compound	space group	case	functional	remark	result
tetragonal Nb5Ga3	I4/mcm, No. 140	-	r2SCAN meta-GGA	-	distance to the convex hull 10 meV/atom; crystal binding energy relative to isolated atoms 5.50 eV per atom; density of states at the Fermi level 0.52 per eV per atom; unenhanced Sommerfeld coefficient γ 9.92 mJ/(mol K²); mass per unit volume 8.32 g/cm3
ErAgPb	P-62m	-	r2SCAN meta-GGA	-	molar heat capacity at constant volume at 50 K 44.7 J/(mol K); molar heat capacity at constant volume at 100 K 64.5 J/(mol K); molar heat capacity at constant volume at 200 K 72.0 J/(mol K); molar heat capacity at constant volume at 298 K 73.5 J/(mol K); molar heat capacity at constant volume at 600 K 74.4 J/(mol K); molar heat capacity at constant volume at 1000 K 74.7 J/(mol K)
hexagonal HfFeC	P-62m, No. 189	-	r2SCAN meta-GGA	-	distance to the convex hull 445 meV/atom; crystal binding energy relative to isolated atoms 6.49 eV per atom; density of states at the Fermi level 0.30 per eV per atom; unenhanced Sommerfeld coefficient γ 2.13 mJ/(mol K²); mass per unit volume 12.21 g/cm3; E_form (SOC) -0.281 eV per atom
orthorhombic Sc6Ru3Rh2	Immm, No. 71	-	PBEsol+DMFT	-	electronic specific-heat coefficient γ 16.06 mJ/(mol K²)
hexagonal Zr2V3Ru	P6_3/mmc, No. 194	-	r2SCAN meta-GGA	-	molar heat capacity at constant volume at 50 K 27.0 J/(mol K); molar heat capacity at constant volume at 100 K 84.6 J/(mol K); molar heat capacity at constant volume at 200 K 127.8 J/(mol K); molar heat capacity at constant volume at 298 K 139.2 J/(mol K); molar heat capacity at constant volume at 600 K 147.0 J/(mol K); molar heat capacity at constant volume at 1000 K 148.8 J/(mol K)
orthorhombic TlCu4F7	Immm, No. 71	-	r2SCAN meta-GGA	-	distance to the convex hull 99 meV/atom; crystal binding energy relative to isolated atoms 3.60 eV per atom; density of states at the Fermi level 0.39 per eV per atom; unenhanced Sommerfeld coefficient γ 11.0 mJ/(mol K²); mass per unit volume 6.13 g/cm3; E_form (SOC) -1.596 eV per atom
tetragonal Rh5Zn4In	P4/mmm, No. 123	-	r2SCAN meta-GGA	-	distance to the convex hull 6 meV/atom; crystal binding energy relative to isolated atoms 4.01 eV per atom; density of states at the Fermi level 0.41 per eV per atom; unenhanced Sommerfeld coefficient γ 9.6 mJ/(mol K²); mass per unit volume 10.63 g/cm3
SrSnSe2	R-3m	-	DFT-LDA	-	lowest Γ-point phonon frequency excluding acoustic modes (imaginary reported as negative) 63.17 cm-1; mean linear thermal expansivity at 300 K 16.30 10⁻⁶/K; Grüneisen constant γ at 300 K 1.802; isobaric heat capacity Cp at T = 300 K 100.00 J/(mol K); entropy at 298.15 K 175.08 J/(mol K)
cubic Fe13Ge3	Pm-3m, No. 221	-	r2SCAN meta-GGA	-	distance to the convex hull 31 meV/atom; crystal binding energy relative to isolated atoms 4.55 eV per atom; density of states at the Fermi level 0.65 per eV per atom; unenhanced Sommerfeld coefficient γ 24.6 mJ/(mol K²); mass per unit volume 8.14 g/cm3
orthorhombic Cs2HfS3	Cmcm, No. 63	-	r2SCAN+rVV10, harmonic	-	high-to-low edge ratio of the lowest-lying vibrational band gap at the r2SCAN level (1 if no gap opens) 1.15; r2SCAN-calculated energy of zero-point motion 27.9 meV/atom; DFT (r2SCAN) vibrational entropy at T = 298 K 249.6 J/(mol K)
non-crystalline WMoN (atomic ratio W:Mo:N = 56:5:39)	-	-	r2SCAN meta-GGA	a learned potential made the glass	phonon entropy at 300 K 3.09 k_B per atom; zero-point vibrational energy 55.8 meV/atom
trigonal Rh3NiGa2	P-3m1, No. 164	-	PBEsol+DMFT	-	electronic specific-heat coefficient γ 26.712 mJ/(mol K²)
orthorhombic NbNi2	Fmmm, No. 69	-	PBEsol+DMFT	-	electronic specific-heat coefficient γ 4.680 mJ/(mol K²)
orthorhombic Ba2Sc2O5	Pnma, No. 62	-	r2SCAN meta-GGA	-	vibrational entropy S_vib at T = 50 K 18.0 J/(mol K); vibrational entropy S_vib at T = 100 K 62.1 J/(mol K); vibrational entropy S_vib at T = 200 K 149.4 J/(mol K); vibrational entropy S_vib at T = 298 K 218.7 J/(mol K); vibrational entropy S_vib at T = 600 K 360.0 J/(mol K); vibrational entropy S_vib at T = 1000 K 470.7 J/(mol K)
trigonal BaIrRhO6	P312, No. 149	under 8 GPa	PBEsol+DMFT	-	electronic specific-heat coefficient γ 8.829 mJ/(mol K²)
Mg2PN3	Cmc21	-	r2SCAN meta-GGA	-	molar heat capacity at constant volume at 50 K 4.8 J/(mol K); molar heat capacity at constant volume at 100 K 24.6 J/(mol K); molar heat capacity at constant volume at 200 K 66.6 J/(mol K); molar heat capacity at constant volume at 298 K 94.2 J/(mol K); molar heat capacity at constant volume at 600 K 129.6 J/(mol K); molar heat capacity at constant volume at 1000 K 141.6 J/(mol K)
ZrRuSn	P-62m	-	r2SCAN meta-GGA	-	distance to the convex hull 42 meV/atom; crystal binding energy relative to isolated atoms 5.68 eV per atom; density of states at the Fermi level 0.36 per eV per atom; unenhanced Sommerfeld coefficient γ 2.52 mJ/(mol K²); mass per unit volume 9.19 g/cm3; E_form (SOC) -0.594 eV per atom
hexagonal TaMoPt6	P-6m2, No. 187	-	PBEsol+DMFT	-	electronic specific-heat coefficient γ 11.088 mJ/(mol K²)
tetragonal ScMnCoB2	I-4m2, No. 119	-	r2SCAN meta-GGA	-	distance to the convex hull 91 meV/atom; crystal binding energy relative to isolated atoms 5.40 eV per atom; density of states at the Fermi level 0.42 per eV per atom; unenhanced Sommerfeld coefficient γ 5.00 mJ/(mol K²); mass per unit volume 5.68 g/cm3
orthorhombic TaW5Mo6	Immm, No. 71	-	r2SCAN meta-GGA	-	distance to the convex hull 0.0 meV/atom; crystal binding energy relative to isolated atoms 6.86 eV per atom; density of states at the Fermi level 0.43 per eV per atom; unenhanced Sommerfeld coefficient γ 12.2 mJ/(mol K²); mass per unit volume 14.59 g/cm3; E_form (SOC) -0.055 eV per atom
Fe4GaAl3	Pmmm	-	PBEsol+DMFT	-	electronic specific-heat coefficient γ 48.904 mJ/(mol K²)
SrThP2S8	P42/mbc	-	r2SCAN+rVV10	-	vibrational entropy S_vib at T = 50 K 42 J/(mol K); vibrational entropy S_vib at T = 100 K 118 J/(mol K); vibrational entropy S_vib at T = 200 K 248 J/(mol K); vibrational entropy S_vib at T = 298 K 344 J/(mol K); vibrational entropy S_vib at T = 600 K 538 J/(mol K); vibrational entropy S_vib at T = 1000 K 686 J/(mol K)
TiTaCr	Imma	-	r2SCAN meta-GGA	-	distance to the convex hull 186 meV/atom; crystal binding energy relative to isolated atoms 5.19 eV per atom; density of states at the Fermi level 1.21 per eV per atom; unenhanced Sommerfeld coefficient γ 8.58 mJ/(mol K²); mass per unit volume 9.53 g/cm3; E_form (SOC) 0.177 eV per atom
orthorhombic CoPt3	Imm2, No. 44	-	r2SCAN meta-GGA	-	distance to the convex hull 95 meV/atom; crystal binding energy relative to isolated atoms 5.48 eV per atom; density of states at the Fermi level 0.98 per eV per atom; unenhanced Sommerfeld coefficient γ 9.28 mJ/(mol K²); mass per unit volume 18.35 g/cm3; E_form (SOC) -0.027 eV per atom